Calculated properties

[r2SCAN meta-GGA] orthorhombic Zr4ON3 in No. 65: volume of the unit cell = 193.8 Å³, number of atoms in the cell = 16